First-principles data

- lanthanum silver indium oxide (LaAg2InO4) (No. 164): DFT (r2SCAN) conventional cell volume (8 atoms) 137.7 Å³, volume per atom 17.21 Å³
- MgHfFe4 (F-43m): DFT (PBEsol) conventional cell volume 312.5 Å³, number of formula units Z 4
- lutetium silicide (LuSi) (No. 63): optB88-vdW conventional cell volume 160.6 Å³, number of atoms in the cell 8
- cesium ruthenium chloride (Cs2RuCl6) (No. 225): DFT (PBEsol) conventional cell volume (36 atoms) 1039 Å³, volume per atom 28.85 Å³
- AgCNSe (No. 58): PET-OMat-S (machine-learned potential) conventional cell volume 389.4 Å³, number of atoms in the cell 16
- tungsten ruthenium silicide (WRu27Si26) (No. 221): DFT (r2SCAN) conventional cell volume (54 atoms) 675.5 Å³
- Ga4P3Sb (No. 156): GFN1-xTB (tight binding) conventional cell volume 191.9 Å³, number of formula units Z 1
- Co-Sn compound CoSn8 (No. 189): AM05 conventional cell volume 218.9 Å³, number of formula units Z 1
- Ti3AlB4N2 (P63/mmc): DFT (r2SCAN) conventional cell volume (20 atoms) 174.0 Å³, volume per atom 8.700 Å³
- HfGeO4 (P21/c): SevenNet-l3i5 (machine-learned potential) conventional cell volume 134.0 Å³, number of atoms in the cell 12
- La-Y-Cu compound La2YCu (No. 99): DFT (r2SCAN) conventional cell volume (Z = 1) 117.2 Å³
- Li4Ge4AsP3 (No. 160): DFT (r2SCAN) conventional cell volume (hexagonal axes) 693.1 Å³, number of formula units Z 3
- ScZrSi2P2 (No. 99): DFT (PBEsol) conventional cell volume (Z = 1) 100.1 Å³
- calcium nickel germanide (CaNi2Ge2) (No. 139): DFT (LDA) conventional cell volume (10 atoms) 156.8 Å³
- manganese iron nickel germanide (MnFe2NiGe2) (No. 156): DFT (PBEsol) conventional cell volume (Z = 1) 70.52 Å³
- ZrTi3N4 (R-3m): DFT (PBE) conventional cell volume (hexagonal axes) 245.2 Å³, number of atoms in the cell 24
- hafnium zirconium titanium nitride (Hf3ZrTi2N6) (No. 2): PET-OMat-S (machine-learned potential) conventional cell volume 133.7 Å³, number of formula units Z 1, volume per atom 11.14 Å³
- lithium chromium sulfide (LiCr5S8) (No. 216): DFT (r2SCAN) conventional cell volume (Z = 4) 1010 Å³
- Ba3InGa4 (C2/m): DFT (r2SCAN) conventional cell volume (16 atoms) 500.5 Å³
- CsK(NO3)2 (No. 15): DFT (r2SCAN) conventional cell volume 739.6 Å³, number of formula units Z 4
- wurtzite-stannite Cu2ZnSiS4: DFT (r2SCAN) conventional cell volume 286.6 Å³, number of atoms in the cell 16
- gallium aluminum nitride (GaAl4N5) (No. 44): PET-OMAD-S (machine-learned potential) conventional cell volume (20 atoms) 213.4 Å³, volume per atom 10.67 Å³
- yttrium scandium niobium silicide (YScNb2Si2) (No. 46): SevenNet-0 (machine-learned potential) conventional cell volume (48 atoms) 945.7 Å³
- Ba6BiSb2Br3 (No. 12): SevenNet-0 (machine-learned potential) conventional cell volume (Z = 2) 1008 Å³